Simulation summary

r²SCAN+rVV10 gives InSb2S4Cl (space group C2/m) a conventional cell volume (Z = 4) of 778.6 Å³. rSCAN gives Ru3Pt (space group Pm-3m) a conventional cell volume (4 atoms) of 55.67 Å³. r²SCAN+D3(BJ)-ATM gives Ag a conventional cell volume of 68.33 Å³ and a number of atoms in the cell of 4. MACE-MPA-0 (machine-learned potential) gives PdRuF6 (palladium ruthenium fluoride) (space group P312) a conventional cell volume of 111.1 Å³, a number of atoms in the cell of 8 and a volume per atom of 13.89 Å³. DFT-HSE06 predicts that Y2AsO2 (space group I4/mmm) has a conventional cell volume (10 atoms) of 181.4 Å³. rVV10 predicts that C3H5N3O8 (space group Cmc2_1) has a conventional cell volume (76 atoms) of 761.7 Å³ and a volume per atom of 10.02 Å³. SevenNet-l3i5 (machine-learned potential) gives In2AlNP2 (space group Imm2) a conventional cell volume of 239.9 Å³ and a number of atoms in the cell of 12. r²SCAN+rVV10 predicts that C16H18N4O2 (space group P-1) has a conventional cell volume (40 atoms) of 336.0 Å³ and a volume per atom of 8.400 Å³. PET-OMAD-S (machine-learned potential) predicts that Ba2Ca2Sb2O (space group I4/mmm) has a conventional cell volume (14 atoms) of 410.9 Å³. revPBE+D3 gives Li4GeS4 (space group Pnma) a conventional cell volume of 619.2 Å³ and a number of atoms in the cell of 36. MACE-MPA-0 (machine-learned potential) predicts that Al4Te3Se3 (space group Cm) has a conventional cell volume of 616.8 Å³ and a number of atoms in the cell of 20. SevenNet-l3i5 (machine-learned potential) predicts that Ruddlesden-Popper Sr2ZrO4 has a conventional cell volume of 223.8 Å³ and a number of atoms in the cell of 14. DFT-PBEsol predicts that Cu2CaSiSe4 (space group I-42m) has a conventional cell volume (Z = 2) of 360.9 Å³. DFT-PBEsol gives gamma TiAl a conventional cell volume of 31.55 Å³ and a number of formula units Z of 1. DFT-r2SCAN predicts that CaY2S3O (space group Cm) has a conventional cell volume (Z = 2) of 320.5 Å³. DFT-PBEsol predicts that NbWGe (niobium tungsten germanide) (space group P-62m) has a conventional cell volume of 142.2 Å³ and a number of formula units Z of 3.